First-principles data

- (111̄) Sm₂Ru₂Sn surface (#15): r2SCAN (remark: on (11−1), next to Ru and Sm) dissociation barrier of adsorbed N₂ (r2SCAN) 1.26 eV, r2SCAN final-state (FS) energy of N₂ split into neighbouring adsorbates -2.27 eV